First-principles data

| crystal | space group | method | result |
|---|---|---|---|
| Rb2LiMnBr5 | Cmc2_1, orthorhombic | r2SCAN+U+rVV10 | electron effective mass for density of states calculations 0.69 m_e; effective conduction band density of states (300 K) 1.4e+19 cm⁻³; energy separation to the next conduction band of the same spin 0.04 eV; hole effective mass 6.5 m_e; DOS effective mass m*_DOS (holes) 6.1 m_e; N_v at room temperature 3.8e+20 cm⁻³ |
| Ba2CaMoO6 | Fm-3m | r2SCAN | electron effective mass for density of states calculations 2.3 m_e; effective conduction band density of states (300 K) 8.8e+19 cm⁻³; energy separation between the two lowest conduction bands 0.81 eV; hole effective mass 2.5 m_e; DOS effective mass m*_DOS (holes) 8.0 m_e; N_v at room temperature 5.7e+20 cm⁻³ |
| NaSbH2Cl8 | C2/m, monoclinic | r2SCAN+rVV10 | electron effective mass for density of states calculations 3.6 m_e; effective conduction band density of states (300 K) 1.7e+20 cm⁻³; energy separation between the two lowest conduction bands 3.49 eV; hole effective mass 6.1 m_e; DOS effective mass m*_DOS (holes) 5.8 m_e; N_v at room temperature 3.5e+20 cm⁻³ |
| C22H42N4NiO6 | P-1, triclinic | r2SCAN+rVV10 | electron effective mass for density of states calculations 7.8 m_e; effective conduction band density of states (300 K) 5.5e+20 cm⁻³; energy separation to the next conduction band of the same spin 0.51 eV; energy distance to the bottom of the conduction band of opposite spin 1.07 eV; hole effective mass 27 m_e; DOS effective mass m*_DOS (holes) 7.9 m_e |
| Ba2PuO3N | Immm, orthorhombic | r2SCAN | electron effective mass for density of states calculations 7.0 m_e; effective conduction band density of states (300 K) 4.6e+20 cm⁻³; energy separation to the next conduction band of the same spin 0.35 eV; hole effective mass 34 m_e; DOS effective mass m*_DOS (holes) 16 m_e; N_v at room temperature 1.7e+21 cm⁻³ |
| MnAlF5 | Immm, orthorhombic | r2SCAN+U | electron effective mass for density of states calculations 0.65 m_e; effective conduction band density of states (300 K) 1.3e+19 cm⁻³; energy separation to the next conduction band of the same spin 0.84 eV; hole effective mass 21 m_e; DOS effective mass m*_DOS (holes) 21 m_e; N_v at room temperature 2.5e+21 cm⁻³ |
| NaBiB2O5 | C2, monoclinic | r2SCAN | electron effective mass for density of states calculations 1.7 m_e; effective conduction band density of states (300 K) 5.4e+19 cm⁻³; energy separation between the two lowest conduction bands 0.99 eV; hole effective mass 4.5 m_e; DOS effective mass m*_DOS (holes) 6.3 m_e; N_v at room temperature 3.9e+20 cm⁻³ |
| Fr2CuBrCl6 | I4/mmm, tetragonal | r2SCAN+rVV10 | electron effective mass for density of states calculations 1.8 m_e; effective conduction band density of states (300 K) 5.9e+19 cm⁻³; energy separation between the two lowest conduction bands 1.75 eV; hole effective mass 1.1 m_e; DOS effective mass m*_DOS (holes) 8.1 m_e; N_v at room temperature 5.7e+20 cm⁻³ |
| CsCuZrSe3 | Cmcm, orthorhombic | r2SCAN+rVV10 | electron effective mass for density of states calculations 1.9 m_e; effective conduction band density of states (300 K) 6.7e+19 cm⁻³; energy separation between the two lowest conduction bands 0.00 eV; hole effective mass 0.47 m_e; DOS effective mass m*_DOS (holes) 0.86 m_e; N_v at room temperature 2e+19 cm⁻³ |
| Na2BeGeO4 | P2_1/c, monoclinic | r2SCAN | electron effective mass for density of states calculations 0.45 m_e; effective conduction band density of states (300 K) 7.5e+18 cm⁻³; energy separation between the two lowest conduction bands 1.65 eV; hole effective mass 9.2 m_e; DOS effective mass m*_DOS (holes) 12 m_e; N_v at room temperature 1e+21 cm⁻³ |
| ScNb3(PO4)6 | R3, rhombohedral | r2SCAN | electron effective mass for density of states calculations 10 m_e; effective conduction band density of states (300 K) 7.9e+20 cm⁻³; energy separation between the two lowest conduction bands 0.00 eV; hole effective mass 9.2 m_e; DOS effective mass m*_DOS (holes) 16 m_e; N_v at room temperature 1.6e+21 cm⁻³ |
| Rb3Ac2UTe6 | C2/m, monoclinic | r2SCAN+rVV10 | electron effective mass for density of states calculations 0.76 m_e; effective conduction band density of states (300 K) 1.6e+19 cm⁻³; energy separation to the next conduction band of the same spin 0.19 eV; energy distance to the bottom of the conduction band of opposite spin 0.14 eV; hole effective mass 25 m_e; DOS effective mass m*_DOS (holes) 13 m_e |